* Hf2ZrAu6 in C2/m: r²SCAN total DOS at the Fermi energy calculated with SOC 0.50 per eV per atom
* InLi2 in I4/mmm, keeping the Mg2In lattice: r²SCAN ρ_0λ along c 18.15 10⁻¹⁶ Ω m²
* AlGa5As2Sb4 in Pmm2, neutral Cu at an interstitial site, periodic cell with 24 atoms: HSE06 calculated energy gap between occupied and unoccupied states 0.000 eV
* BaGe6N8 in Imm2: r²SCAN (remark: signs depend on the cell's orientation) SHG coefficient d33 -8.92 pm/V, SHG coefficient d32 3.54 pm/V, SHG coefficient d31 1.48 pm/V
* RhZr3N (110) surface in Cmcm, 12.5 Å thick layer: r²SCAN near-Fermi-level density of states (DOS, window half-width ≈ 0.2 eV) 0.680 states/eV per atom
* NiCo2Ge2 in R3m, +0.8% uniaxial strain parallel to [11-20]: r²SCAN lowest zone-center optical phonon frequency (negative if imaginary) 128.4 1/cm
* GaScSr2O5 in Cmc2_1: r²SCAN valence-band separation E_v1 − E_v2 0.07 eV
* Ba3Ge6O9N4 in P3, hole transport: r2SCAN with spin–orbit coupling (remark: The holes are so heavy that they may hop rather than move in bands, which the calculation assumes) Seebeck coefficient (1e+18 cm⁻³ doping, 900 K) 806 μV K⁻¹, Seebeck coefficient (1e+19 cm⁻³ doping, 900 K) 608 μV K⁻¹, Seebeck coefficient (1e+20 cm⁻³ doping, 900 K) 409 μV K⁻¹, Seebeck coefficient (1e+21 cm⁻³ doping, 900 K) 206 μV K⁻¹
* W3AlO8 in P-1: r2SCAN+U elastic shear modulus 105 GPa, elastic modulus (E) 273 GPa, Poisson ratio 0.30, ρ_calc 9.15 g/cc, bulk modulus 219 GPa, A_U 0.70
* Pd6YCa5 in Cmmm: r²SCAN intraband plasma frequency 4.28 eV, rms Fermi velocity ⟨v_F²⟩^(1/2) 7.81 ×10⁵ m/s, resistivity–mean free path product (ρλ) 22.7 ×10⁻¹⁶ Ω m², ω_p,min 4.12 eV, plasma frequency along the direction where it is highest 4.42 eV, figure of merit ρλ along the optimal transport axis 21.5 ×10⁻¹⁶ Ω m²
* Sc2Fe2Si2C in C2/m: r²SCAN intraband plasma frequency 2.36 eV, rms Fermi velocity ⟨v_F²⟩^(1/2) 2.94 ×10⁵ m/s, resistivity–mean free path product (ρλ) 28.1 ×10⁻¹⁶ Ω m², ω_p,min 1.72 eV, plasma frequency along the direction where it is highest 2.86 eV, figure of merit ρλ along the optimal transport axis 18.8 ×10⁻¹⁶ Ω m²
* In(101)/IrO2(101): r2SCAN+rVV10 (remark: this method failed its lab check) reversible work per unit area to separate the interface into two free surfaces 2.11 J m⁻², work of adhesion (capped at twice the metal surface energy) 1.03 J m⁻², equilibrium contact angle 0 °